{"compound": "HfTi3Sn2C2", "space_group": "P3m1, No. 156", "method": "DFT (r2SCAN)", "C11 [GPa]": 268, "C12 [GPa]": 75.9, "C13 [GPa]": 83.9, "C33 [GPa]": 273, "C44 [GPa]": 100, "C14 [GPa]": -2.9}
{"compound": "Sr2CuAl2", "space_group": "Immm, No. 71", "method": "DFT (r2SCAN)", "C11 [GPa]": 97.0, "C12 [GPa]": 23.6, "C13 [GPa]": 10.5, "C22 [GPa]": 46.8, "C23 [GPa]": 20.9, "C33 [GPa]": 87.7}
{"compound": "CuIrS2", "space_group": "C2/m, No. 12", "method": "DFT (r2SCAN)", "C11 [GPa]": 182, "C12 [GPa]": 98.3, "C13 [GPa]": 98.4, "C22 [GPa]": 202, "C23 [GPa]": 96.7, "C33 [GPa]": 205}
{"compound": "BaPt2Ge2", "space_group": "C2/m, No. 12", "method": "DFT (r2SCAN)", "C11 [GPa]": 124, "C12 [GPa]": 71.4, "C13 [GPa]": 47.7, "C22 [GPa]": 140, "C23 [GPa]": 21.0, "C33 [GPa]": 75.4}
{"compound": "LaMg10Zn2", "space_group": "Fmmm, No. 69", "method": "DFT (r2SCAN)", "C44 [GPa]": 46.5, "C55 [GPa]": 30.9, "C66 [GPa]": 35.3}
{"compound": "Ag4MgO6", "space_group": "R-3m, No. 166", "method": "DFT (r2SCAN)", "C11 [GPa]": 111, "C12 [GPa]": 69.3, "C13 [GPa]": 47.9, "C33 [GPa]": 69.9, "C44 [GPa]": 24.3, "C14 [GPa]": 17.3}
{"compound": "Sr2LaNbO6", "space_group": "P2_1/c, No. 14", "method": "DFT (r2SCAN)", "C44 [GPa]": 61.3, "C55 [GPa]": 51.5, "C66 [GPa]": 66.2, "C15 [GPa]": -3.2, "C25 [GPa]": 15.4, "C35 [GPa]": -15.5}
{"compound": "Sc4SnGeN", "space_group": "Cmcm", "method": "DFT (r2SCAN)", "C44 [GPa]": 36.0, "C55 [GPa]": 78.9, "C66 [GPa]": 36.6}
{"compound": "ScZr2Ni3", "space_group": "P4/mmm, No. 123", "method": "DFT (r2SCAN)", "C11 [GPa]": 168, "C12 [GPa]": 99.9, "C13 [GPa]": 98.4, "C33 [GPa]": 184, "C44 [GPa]": 36.2, "C66 [GPa]": 39.9}
{"compound": "Ruddlesden–Popper Li2SrTa2O7", "space_group": "Cmcm, No. 63", "method": "DFT (r2SCAN)", "C11 [GPa]": 128, "C12 [GPa]": 68.8, "C13 [GPa]": 65.4, "C22 [GPa]": 324, "C23 [GPa]": 137, "C33 [GPa]": 317}
{"compound": "LaY2Pd2AgIn3", "space_group": "Amm2", "method": "DFT (r2SCAN)", "C44 [GPa]": 36.3, "C55 [GPa]": 50.2, "C66 [GPa]": 40.3}
{"compound": "Ca2Ir2Ga", "space_group": "Immm", "method": "DFT (r2SCAN)", "C44 [GPa]": 24.9, "C55 [GPa]": 42.5, "C66 [GPa]": 58.9}
{"compound": "MgNiCo3O8", "space_group": "R-3m, No. 166", "method": "r2SCAN+U", "C11 [GPa]": 279, "C12 [GPa]": 105, "C13 [GPa]": 47.2, "C33 [GPa]": 131, "C44 [GPa]": 43.8, "C14 [GPa]": 5.2}
{"compound": "Sc2MnSi2", "space_group": "C2/m", "method": "DFT (r2SCAN)", "C46 [GPa]": 0.1}
{"compound": "chalcopyrite In0.5Ga0.5P", "space_group": "I-42d, No. 122", "method": "DFT (r2SCAN)", "C11 [GPa]": 119, "C12 [GPa]": 57.0, "C13 [GPa]": 57.4, "C33 [GPa]": 115, "C44 [GPa]": 57.6, "C66 [GPa]": 57.4}
{"compound": "TaFeIrPt", "space_group": "Pmmm, No. 47", "method": "DFT (r2SCAN)", "C44 [GPa]": 160, "C55 [GPa]": 217, "C66 [GPa]": 160}
{"compound": "Au2Sb", "space_group": "Cmcm, No. 63", "method": "DFT (r2SCAN)", "C44 [GPa]": 11.2, "C55 [GPa]": 14.6, "C66 [GPa]": 32.5}
{"compound": "K2PtH6", "space_group": "Fm-3m", "method": "DFT (r2SCAN)", "C11 [GPa]": 30.8, "C12 [GPa]": 12.0, "C44 [GPa]": 10.4}
{"compound": "Ge2OF4", "space_group": "Cc, No. 9", "method": "r2SCAN+rVV10", "remark": "elastically unstable", "C46 [GPa]": 0.0}
{"compound": "cesium superoxide (CsO2)", "space_group": "C2/m, No. 12", "method": "DFT (r2SCAN)", "C11 [GPa]": 35.6, "C12 [GPa]": 9.6, "C13 [GPa]": 19.0, "C22 [GPa]": 28.3, "C23 [GPa]": 17.4, "C33 [GPa]": 31.5}
{"compound": "YPd2Ga5", "space_group": "Immm, No. 71", "method": "DFT (r2SCAN)", "C11 [GPa]": 152, "C12 [GPa]": 77.7, "C13 [GPa]": 61.2, "C22 [GPa]": 149, "C23 [GPa]": 105, "C33 [GPa]": 170}
{"compound": "LaIrC", "space_group": "P4_2/mmc, No. 131", "method": "DFT (r2SCAN)", "C11 [GPa]": 407, "C12 [GPa]": 52.2, "C13 [GPa]": 68.0, "C33 [GPa]": 179, "C44 [GPa]": 23.9, "C66 [GPa]": 14.1}
{"compound": "LaZnIn", "space_group": "P63/mmc", "method": "DFT (r2SCAN)", "C11 [GPa]": 86.9, "C12 [GPa]": 60.7, "C13 [GPa]": 25.7, "C33 [GPa]": 122, "C44 [GPa]": 28.1}
{"compound": "Mg5In", "space_group": "Cmmm, No. 65", "method": "DFT (r2SCAN)", "C44 [GPa]": 25.1, "C55 [GPa]": 24.6, "C66 [GPa]": 25.2}